Simulation summary

| Compound | Space group | Functional | Calculated min. direct gap [eV] | Bandgap calculated with spin–orbit coupling (SOC) [eV] | Calculated lowest direct energy gap with spin–orbit effects [eV] |
|---|---|---|---|---|---|
| Ca<sub>2</sub>GaScTe<sub>5</sub> | No. 36 | HSE | 1.37 | 1.04 | 1.11 |